Computed values

[EV93] UCaSi₄ in Cm (remark: not the ground state): total magnetization per formula unit = 2.39 μB
[PBEsol+SOC] perovskite MnTlF₃: magnetic moment per formula unit = 0.00 μB